Calculated properties

formula; space group; method; remark; energy relative to the P312 ordering [meV/atom]
PbCoIrO6; P-31c; AM05; doubtful: it includes the strain energy of another functional's geometry; 0.229